{"formula": "La4P3N", "sg": "Pm-3m, No. 221", "xc": "PET-OMAD-S (machine-learned potential)", "unit-cell volume (Z = 1) [Å³]": 200.3}
{"formula": "Al3NAs2", "sg": "P3m1", "xc": "PBEsol", "unit cell volume [Å³]": 220.1, "number of atoms in the cell": 12}
{"formula": "LuCu3Fe4O12", "sg": "Im-3", "xc": "r2SCAN+U", "unit-cell volume [Å³]": 398.0, "number of atoms in the cell": 40, "volume per atom [Å³]": 9.950}
{"formula": "cadmium dolomite (MgCdC2O6)", "xc": "PBEsol", "unit cell volume (hexagonal axes) [Å³]": 308.5, "number of formula units Z": 3}
{"formula": "ZnMgSe2", "sg": "P63mc, No. 186", "xc": "LDA", "volume of the unit cell [Å³]": 188.1, "number of formula units Z": 2}
{"formula": "GaPd3Ca2", "sg": "R-3m, No. 166", "xc": "r2SCAN+rVV10", "unit-cell volume (hexagonal axes, 18 atoms) [Å³]": 332.7, "volume per atom [Å³]": 18.48}
{"formula": "TlAg3Se2", "sg": "C2/m", "xc": "PET-OMAD-S (machine-learned potential)", "unit cell volume (24 atoms) [Å³]": 540.2}
{"formula": "C16H14S4", "sg": "P21/c, No. 14", "xc": "r2SCAN+rVV10", "unit cell volume [Å³]": 737.8, "number of atoms in the cell": 68, "volume per atom [Å³]": 10.85}
{"formula": "InP2N3", "sg": "Cm, No. 8", "xc": "LAK", "unit-cell volume [Å³]": 176.0, "number of atoms in the cell": 12}
{"formula": "Zr2NS", "sg": "P63/mmc, No. 194", "xc": "r²SCAN", "cell volume V (Z = 2) [Å³]": 119.9}
{"formula": "Ti4CoCuAl4", "sg": "Amm2", "xc": "r²SCAN", "cell volume V (Z = 2) [Å³]": 294.4, "volume per atom [Å³]": 14.72}
{"formula": "vacancy-ordered double perovskite PtK2Br6", "xc": "PBE", "cell volume V (Z = 4) [Å³]": 1170}
{"formula": "Sn2Cu2AgAu2Pd", "sg": "Pm, No. 6", "xc": "PBE", "cell volume (8 atoms) [Å³]": 140.4, "volume per atom [Å³]": 17.55}
{"formula": "Si3C", "sg": "R3m, No. 160", "xc": "PBEsol", "conventional cell volume (hexagonal axes) [Å³]": 170.2, "number of atoms in the cell": 12, "volume per atom [Å³]": 14.18}
{"formula": "Nb3ZnMgLiN6", "sg": "C2, No. 5", "xc": "r²SCAN", "unit cell volume [Å³]": 249.8, "number of atoms in the cell": 24}
{"formula": "InHf5", "sg": "P4/mmm, No. 123", "xc": "r2SCAN+SOC", "cell volume [Å³]": 132.3, "number of atoms in the cell": 6, "volume per atom [Å³]": 22.06}
{"formula": "Ta2TiZrN4", "sg": "Pmm2, No. 25", "xc": "r²SCAN", "unit cell volume (8 atoms) [Å³]": 85.89, "volume per atom [Å³]": 10.74}
{"formula": "BeSi3B21P3", "sg": "Pm, No. 6", "xc": "r²SCAN", "volume of the conventional unit cell (Z = 1) [Å³]": 269.9}
{"formula": "RbI3", "sg": "Pnma", "xc": "PET-OMat-S (machine-learned potential)", "volume of the unit cell [Å³]": 784.2, "number of formula units Z": 4, "volume per atom [Å³]": 49.01}
{"formula": "ZnPbSeTe", "sg": "Fmmm, No. 69", "xc": "PBEsol", "unit-cell volume (Z = 8) [Å³]": 867.8}
{"formula": "NaPrRuH6", "sg": "F-43m", "xc": "PET-OMat-S (machine-learned potential)", "volume of the unit cell (Z = 4) [Å³]": 382.4}
{"formula": "InB4Sb5", "sg": "R3m, No. 160", "xc": "LDA", "unit cell volume (hexagonal axes) [Å³]": 612.2, "number of formula units Z": 3}
{"formula": "Zn3WO6", "sg": "R3", "xc": "r2SCAN+U", "volume of the unit cell (hexagonal axes) [Å³]": 322.2, "number of formula units Z": 3, "volume per atom [Å³]": 10.74}
{"formula": "Zr2HfSiO8", "sg": "Pm, No. 6", "xc": "r²SCAN", "volume of the unit cell (12 atoms) [Å³]": 138.1}
{"formula": "Sn2CuO3", "sg": "Pm, No. 6", "xc": "r2SCAN+rVV10", "cell volume V [Å³]": 963.4, "number of formula units Z": 12}
{"formula": "AgTiO(BO3)", "sg": "P-6", "xc": "r²SCAN", "volume of the conventional unit cell (7 atoms) [Å³]": 82.46}
{"formula": "PNO", "sg": "P32, No. 145", "xc": "r²SCAN", "unit cell volume [Å³]": 100.1, "number of formula units Z": 3}
{"formula": "AlCu4Y", "sg": "F-43m, No. 216", "xc": "PBEsol", "unit cell volume [Å³]": 346.1, "number of atoms in the cell": 24}
{"formula": "NaCs2SbCl6 double perovskite", "xc": "HSEsol", "volume of the conventional unit cell [Å³]": 1234, "number of atoms in the cell": 40}
{"formula": "Al2O3", "sg": "R-3", "xc": "LDA", "volume of the unit cell (hexagonal axes, 30 atoms) [Å³]": 263.5, "volume per atom [Å³]": 8.782}
{"formula": "NaRhO2", "sg": "R3m", "xc": "HSE06", "cell volume (hexagonal axes, Z = 3) [Å³]": 131.9, "volume per atom [Å³]": 10.99}
{"formula": "Sn6AgInAu4", "sg": "P3m1, No. 156", "xc": "PET-OMat-S (machine-learned potential)", "unit cell volume (Z = 1) [Å³]": 298.0, "volume per atom [Å³]": 24.84}